Calculated properties

With rev-vdW-DF2, we obtain for Sn2C3 (Imm2) a unit cell volume (Z = 4) of 273.2 Å³.

Calculations on MgCu2-type ScNi2 with mBEEF yield a unit cell volume of 320.9 Å³, a number of formula units Z of 8 and a volume per atom of 13.37 Å³.

With r²SCAN, we obtain for Mo3Ni2Pt4 (C2/m) a unit cell volume (18 atoms) of 256.5 Å³ and a volume per atom of 14.25 Å³.

With PET-OMat-S (machine-learned potential), we obtain for Rb4AgCl5 (Immm) a unit cell volume (20 atoms) of 676.5 Å³.

Calculations on CdSbP (P3m1) with optB88-vdW yield a unit cell volume of 74.87 Å³ and a number of formula units Z of 1.

With HSE06, we obtain for K2Mg3SnP4 (C222) a unit cell volume (20 atoms) of 521.0 Å³ and a volume per atom of 26.05 Å³.

With r²SCAN, we obtain for ordered LiI0.25Cl0.25Br0.5 (I-4) a unit cell volume of 409.5 Å³, a number of atoms in the cell of 16 and a volume per atom of 25.59 Å³.

With MACE-MPA-0 (machine-learned potential), we obtain for rock-salt SnP (Fm-3m) a unit cell volume of 171.1 Å³ and a number of formula units Z of 4.